Calculated properties

tetragonal MgTa2O6 (No. 113) | DFT-PBEsol | unit cell volume 207.7 Å³ | number of atoms in the cell 18
monoclinic Pb3ZnSTe2Se (No. 6) | DFT (r2SCAN) | unit cell volume (8 atoms) 249.5 Å³
tetragonal Ti5VAu2 (No. 115) | r²SCAN+D3(BJ)-ATM | unit cell volume (8 atoms) 126.7 Å³
tetragonal Mo4Zn5 (No. 139) | DFT (r2SCAN) | unit cell volume 263.3 Å³ | number of formula units Z 2
hexagonal Nb3C2 (No. 194) | DFT (r2SCAN) | unit cell volume (Z = 2) 134.3 Å³
orthorhombic SiSeS (No. 33) | r²SCAN+rVV10 | unit cell volume (Z = 4) 281.5 Å³
rhombohedral MgHfO3 (No. 148) | DFT-PBEsol | unit cell volume (hexagonal axes) 342.9 Å³ | number of formula units Z 6
TiO(SO3) (P21/c) | DFT (r2SCAN) | unit cell volume (24 atoms) 317.3 Å³
In2AlAs3 (I-4m2) | SevenNet-l3i5 (machine-learned potential) | unit cell volume (12 atoms) 331.0 Å³
tetragonal Ba2AgCuO4 (No. 123) | DFT-PBEsol | unit cell volume 124.1 Å³ | number of formula units Z 1
tetragonal RhNi2Cu2Al5 (No. 99) | DFT-PBEsol | unit cell volume (10 atoms) 124.7 Å³ | volume per atom 12.47 Å³
CaTa2O6 (Fm-3m) | DFT (r2SCAN) | unit cell volume 488.4 Å³ | number of formula units Z 4
orthorhombic NaNiV2O6 (No. 71) | DFT (r2SCAN) | unit cell volume 384.8 Å³ | number of atoms in the cell 40 | volume per atom 9.620 Å³
tetragonal Tl2ZnSiTe4 (No. 121) | SevenNet-0 (machine-learned potential) | unit cell volume (16 atoms) 513.5 Å³
Au3Ge5P6 (I-43m) | r²SCAN+rVV10 | unit cell volume (56 atoms) 1080 Å³ | volume per atom 19.28 Å³
Ta2Ni2Au (P4/mbm) | DFT (r2SCAN) | unit cell volume 146.7 Å³ | number of atoms in the cell 10